crystal & space group & theory & result \\
\hline
B82 Ni₂In & - & revTPSS & cell volume (Z = 2) 80.47 Å³ \\
monoclinic KNbO₃ & Cc & DFT-r2SCAN & cell volume (40 atoms) 598.0 Å³ \\
EuMg2H6 & P4/mmm & DFT-r2SCAN & cell volume 110.5 Å³; number of formula units Z 1 \\
trigonal LiTi₉Ta₄NS₂₅ & P3 & DFT-r2SCAN & cell volume (Z = 1) 805.2 Å³; volume per atom 20.13 Å³ \\
triclinic MnC₄N₄H₂₀Te₂ & P-1 & r2SCAN+rVV10 & cell volume (Z = 1) 303.2 Å³ \\
HfPd8Zn2 & C2/m & DFT-r2SCAN & cell volume 330.9 Å³; number of atoms in the cell 22 \\
tetragonal ordered Zr₀.₇₅Ti₀.₂₅S₂ & I-42m & MACE-MPA-0 (machine-learned potential) & cell volume 498.0 Å³; number of atoms in the cell 24 \\
tetragonal CuNiSn & P4₂/mmc & PET-OMat-S (machine-learned potential) & cell volume (Z = 2) 99.39 Å³ \\
trigonal CoAuCu₂Sn₄ & P3m1 & SevenNet-l3i5 (machine-learned potential) & cell volume 156.8 Å³; number of formula units Z 1; volume per atom 19.61 Å³ \\
rhombohedral Mg₂STe & R3m & AM05 & cell volume (hexagonal axes) 334.3 Å³; number of formula units Z 3 \\
orthorhombic LiMn₉Ge₈Te₁₈ & Cmmm & DFT-r2SCAN & cell volume 2033 Å³; number of formula units Z 2 \\
hexagonal LaHgPb & P6₃mc & HISS & cell volume (6 atoms) 173.4 Å³; volume per atom 28.91 Å³ \\